DFT results

- thallium lanthanum neptunium telluride (Tl3La2NpTe6) (C2/m, No. 12): HSE06 computed minimum direct band gap 1.32 eV
- V3CSe3 (P21/m): HSE06 computed minimum direct band gap 0.10 eV
- lutetium scandium carbide (Lu2Sc2C3) (I213, No. 199): HSE06 computed minimum direct band gap 1.09 eV, bandgap calculated with spin–orbit coupling (SOC) 1.07 eV
- barium calcium vanadium oxide (BaCaV2O7) (Pnma, No. 62): HSE06 computed minimum direct band gap 4.86 eV, bandgap calculated with spin–orbit coupling (SOC) 4.85 eV